DFT results

## Ti₀.₉Ge₀.₁O₂ glass
r²SCAN+rVV10 results
remark: a learned potential made the glass
average Born dynamical charge of germanium: 4.23 e
average Born dynamical charge of oxygen: -2.58 e
average Born dynamical charge of titanium: 5.28 e

## PdSnTeSe3 (space group P21)
hybrid DFT (HSE06) results
remark: doubtful: it includes the strain energy of another functional's geometry
formation energy: -0.23 eV/atom